First-principles data

compound & symmetry & method & result & experimental value \\
\hline
CaGa & Cmcm, No. 63 & PET-MAD corrected by r2SCAN, by thermodynamic integration & heat of fusion by a potential corrected by DFT 28.4 kJ/mol; change of volume on melting by a potential corrected by DFT 4.2 %; melting point 1111 K & - \\
NaCl-type calcium selenide (CaSe) & - & DFT-LDA & mean linear thermal expansion coefficient at 300 K 13.60 10⁻⁶/K; mean Grüneisen parameter at 300 K 1.450; heat capacity at constant pressure at 300 K 48.18 J/(mol K); entropy at 298.15 K 67.64 J/(mol K) & heat capacity 11.5 cal/(mol K) (298.15 K), standard entropy 67 J/(mol K) (single crystal, 298 K) \\